DFT results

| compound | space group | system | theory | result |
|---|---|---|---|---|
| AlPS3Se | P1 | +0.8% biaxial strain in the (001) plane | PBEsol | frequency of the lowest Γ-point optical mode (negative values denote imaginary frequencies) 75.69 cm⁻¹; average electronic part of the relative permittivity 5.825; direction-averaged n(0) 2.414 |
| YHfSbO6 | P-31c | electrons | HSE06 with spin–orbit coupling | thermopower at 900 K for a doping level of 1e+18 cm⁻³ -641 μV K⁻¹; thermopower at 900 K for a doping level of 1e+19 cm⁻³ -445 μV K⁻¹; thermopower at 900 K for a doping level of 1e+20 cm⁻³ -265 μV K⁻¹; thermopower at 900 K for a doping level of 1e+21 cm⁻³ -145 μV K⁻¹ |
| Zn3Mg2S2Se3 | Imm2 | - | r²SCAN | E_form -1.14 eV/atom |
| Zn4Ag3RbF12 | Im-3 | - | r²SCAN | E_form -2.22 eV/atom |